H6K4Ru (space group R-3c) by r²SCAN => heat of formation -0.29 eV/atom
K4N3Re (space group C2/c) by r²SCAN => heat of formation -0.39 eV/atom
Ba2AlGe3 (space group Fmmm) by r²SCAN => heat of formation -0.54 eV/atom
B2GeTa4W (space group I4/mcm) by r²SCAN => heat of formation -0.66 eV/atom
Cu8NO11 (space group Fmm2) by r²SCAN => heat of formation -0.61 eV/atom
HfO6Y2Zn (space group C2/m) by HSE06 => heat of formation -3.22 eV/atom
O9Sc4Sr3 (space group R3) by r²SCAN => heat of formation -3.52 eV/atom
Cu5Li2O14Si4 (space group P-1) by r²SCAN => heat of formation -2.01 eV/atom
Cr2O3 (chromia) (space group R-3c) by HSE06 => heat of formation -2.35 eV/atom [expt.: formation enthalpy -1128.4 kJ/mol (hexagonal, 298 K)]
Cs3Ho2PrS6 (space group C2/m) by r²SCAN+rVV10 => heat of formation -2.15 eV/atom
Cu2GeTe3 (copper germanium telluride) (space group Imm2) by r²SCAN => heat of formation -0.12 eV/atom [expt.: Cu2GeTe3 (phase not stated): formation enthalpy -92 kJ/mol (298 K, EMF)]
MnSO4 (space group Cmcm) by BLYP => heat of formation -1.37 eV/atom [expt.: formation enthalpy -1065.3 kJ/mol (298 K)]